According to r²SCAN, MgCN₂ in I4̄2d (T = 300 K) has a κ-weighted median phonon speed of 2.8 km s⁻¹.
At the r2SCAN+rVV10 with HSE06 band edges level, orthorhombic GeS(001) covered by monoclinic Mg₃P₂O₈(011) shows a valence band discontinuity ΔE_v (positive if higher in Mg₃P₂O₈) of -3.99 eV and a conduction band discontinuity ΔE_c (positive if higher in Mg₃P₂O₈) of 1.56 eV.